Simulation summary

r2SCAN meta-GGA gives Ba2BiPuO6 in C2/m an electron density of states mass of 29 m_e, an effective density of conduction states at 300 K of 3.9e+21 per cm³, a distance to the next conduction band of its spin of 0.39 eV, a hole mass of 11 m_e, a hole density of states mass of 9.5 m_e and an effective density of valence states at 300 K of 7.3e+20 per cm³. r2SCAN+rVV10 predicts that C10H20O3S2 in P-1 has an electron density of states mass of 8.2 m_e, an effective density of conduction states at 300 K of 5.9e+20 per cm³, a distance to the next conduction band of 0.20 eV, a hole mass of 4.3 m_e, a hole density of states mass of 5.1 m_e and an effective density of valence states at 300 K of 2.9e+20 per cm³. r2SCAN+U gives orthorhombic Mo3Mg4O12 in Pnma an electron density of states mass of 8.9 m_e, an effective density of conduction states at 300 K of 6.7e+20 per cm³, a distance to the next conduction band of its spin of 0.00 eV, a hole mass of 15 m_e, a hole density of states mass of 15 m_e and an effective density of valence states at 300 K of 1.5e+21 per cm³. r2SCAN meta-GGA gives hexagonal Ga3SmK3B12S12I in P6322 an electron density of states mass of 1.5 m_e, an effective density of conduction states at 300 K of 4.6e+19 per cm³, a distance to the next conduction band of 0.02 eV, a hole mass of 3.5 m_e, a hole density of states mass of 2.6 m_e and an effective density of valence states at 300 K of 1.1e+20 per cm³. r2SCAN meta-GGA gives monoclinic BiCaF5 in P21/c an electron density of states mass of 0.95 m_e, an effective density of conduction states at 300 K of 2.3e+19 per cm³, a distance to the next conduction band of 0.16 eV, a hole mass of 4.0 m_e, a hole density of states mass of 4.5 m_e and an effective density of valence states at 300 K of 2.4e+20 per cm³. r2SCAN meta-GGA predicts that RbNa2Cd2F7 in I4/mmm has an electron density of states mass of 0.50 m_e, an effective density of conduction states at 300 K of 9e+18 per cm³, a distance to the next conduction band of 1.66 eV, a hole mass of 1.1 m_e, a hole density of states mass of 3.5 m_e and an effective density of valence states at 300 K of 1.6e+20 per cm³. r2SCAN meta-GGA gives triclinic NbYSrBaO6 in P-1 an electron density of states mass of 2.1 m_e, an effective density of conduction states at 300 K of 7.7e+19 per cm³, a distance to the next conduction band of 0.01 eV, a hole mass of 4.5 m_e, a hole density of states mass of 11 m_e and an effective density of valence states at 300 K of 8.7e+20 per cm³. r2SCAN+rVV10 predicts that triclinic C16H12O10 in P-1 has an electron density of states mass of 11 m_e, an effective density of conduction states at 300 K of 8.8e+20 per cm³, a distance to the next conduction band of 0.01 eV, a hole mass of 6.9 m_e, a hole density of states mass of 5.9 m_e and an effective density of valence states at 300 K of 3.6e+20 per cm³. r2SCAN+U gives monoclinic TiCoBi2O6 in Pm an electron density of states mass of 0.40 m_e, an effective density of conduction states at 300 K of 6.3e+18 per cm³, a distance to the next conduction band of its spin of 0.93 eV, a hole mass of 5.5 m_e, a hole density of states mass of 6.8 m_e and an effective density of valence states at 300 K of 4.5e+20 per cm³. r2SCAN+U predicts that α-MnMoO4 in C2/m has an electron density of states mass of 6.8 m_e, an effective density of conduction states at 300 K of 4.5e+20 per cm³, a distance to the next conduction band of its spin of 0.01 eV, a hole mass of 4.6 m_e, a hole density of states mass of 5.0 m_e and an effective density of valence states at 300 K of 2.8e+20 per cm³. r2SCAN+rVV10 predicts that LiSn2IBr4 in C2/m has an electron density of states mass of 1.6 m_e, an effective density of conduction states at 300 K of 5.1e+19 per cm³, a distance to the next conduction band of 0.07 eV, a hole mass of 1.4 m_e, a hole density of states mass of 2.3 m_e and an effective density of valence states at 300 K of 8.9e+19 per cm³. r2SCAN+rVV10 gives monoclinic AuRb6Br5 in C2/m an electron density of states mass of 1.7 m_e, an effective density of conduction states at 300 K of 5.5e+19 per cm³, a distance to the next conduction band of 0.27 eV, a hole mass of 13 m_e, a hole density of states mass of 13 m_e and an effective density of valence states at 300 K of 1.2e+21 per cm³.